{"formula": "Pd9Ti5P7", "sg": "Amm2", "xc": "r2SCAN", "energy above hull [meV/atom]": 9, "cohesive energy [eV/atom]": 4.86, "states at Fermi level [per eV per atom]": 0.43, "unenhanced Sommerfeld coefficient [mJ/(mol K²)]": 21.2, "density [g/cm³]": 7.71}